K₂PbBi₂ in C2/m, No. 12 was studied in r2SCAN+rVV10, where its mean Bader basin volume (K) equals 24.0 Å³, its mean Bader basin volume (Pb) equals 39.6 Å³ and its mean Bader basin volume (Bi) equals 50.6 Å³.
Within SevenNet-0 (machine-learned potential), ScTiTaO6 in P-31c is found to have a shear modulus (Hill average) of 74.12 GPa, a Young's modulus (Hill average) of 192.9 GPa, an elastic constant C11 of 304.6 GPa, an elastic constant C12 of 142.8 GPa, an elastic constant C13 of 109.2 GPa and an elastic constant C33 of 186.1 GPa.
hafnium zirconate (HfZrO₄) in Cmmm, No. 65 was studied in HSE, where its bulk modulus equals 226 GPa.
The (0001) surface plane of DyNiP in P6₃/mmc, No. 194 (terminated by half a plane of Dy, with P beneath) was studied in r²SCAN, where its outer atoms move out from slab middle (Dy) equals -0.33 Å.
Within HSE, K2MnV4O12 in P21/c is found to have a sizes of the largest moments within atomic spheres (Mn) of 4.15 μB.
InSe₂O₅F in C222₁, No. 20 (at 300 kelvin) was studied in r²SCAN, where its cubic forces at classical thermal displacements percent of harmonic equals 16, its four phonon percent of heat carrying phonons scattering equals 15 and its tunnelling percent of conductivity equals 23.
YbPt in Pm3̄m, No. 221 (-1.2% (111) biaxial strain) was studied in r²SCAN, where its density equals 15.20 g/cm³.
Sc₅HfPt₆ in Immm, No. 71 was studied in r²SCAN, where its absorption of a small sphere in water (400 to 700 nm) equals 31 μm²/μm³ and its absorption of a small sphere in water (700 to 1350 nm) equals 5.9 μm²/μm³.
Ti₄Ta₂C₃As₃ in C2/c, No. 15 was studied in r²SCAN, where its band centre from the Fermi level (filled shells, As 4s) equals -11.41 eV, its electrons per atom (filled shells, As 4p) equals 3.7 and its band centre from the Fermi level (filled shells, As 4p) equals -3.50 eV.
Within r²SCAN, Ta3Y2S6 in R32 is found to have a density of states within about 0.4 eV of the Fermi level of 0.587 states/eV per atom.
magnesite (magnesium carbonate) (5 GPa) was studied in DD-r2SCANH, where its calculated band gap equals 9.51 eV.
Within PET-OMat-S (machine-learned potential), AgCuZnSiTeSe₃ in P1, No. 1 is found to have a transverse speed of sound in a polycrystal of 1.972 km/s and an elastic Debye temperature of 225.9 K.
LaPt₄Si₁₂ in Im3̄, No. 204 was studied in r²SCAN, where its electrons per atom (filled shells, La 5d) equals 2.2, its band centre from the Fermi level (filled shells, La 5d) equals -3.07 eV, its electrons per atom (filled shells, La 4f) equals 0.2, its band centre from the Fermi level (filled shells, La 4f) equals -1.49 eV, its electrons per atom (filled shells, Pt 5d) equals 8.9 and its band centre from the Fermi level (filled shells, Pt 5d) equals -4.27 eV.
CuGa₂AsTe₂ in I4̄m2, No. 119 was studied in the study of doping limits (r2SCAN+rVV10, against HSE06's band edges), where its p-type doping limit above the valence-band top equals -0.37 eV and its n-type doping limit below the conduction-band bottom equals 0.39 eV.
Within r2SCAN+U+rVV10, CsAg₂CrCl₈ in P1̄, No. 2 is found to have a field gradient Vzz (Cs) of 6.64 ×10²¹ V/m², a field gradient's asymmetry (Cs) of 0.31, a quadrupole coupling size (Cs) of 0.551 MHz, a highest NQR line (Cs) of 0.117 MHz, a field gradient Vzz (Ag) of -5.25 ×10²¹ V/m² and a field gradient's asymmetry (Ag) of 0.22.
Within r²SCAN, berthierite (FeSb₂S₄) is found to have a net magnetic moment of 0.00 μB per atom.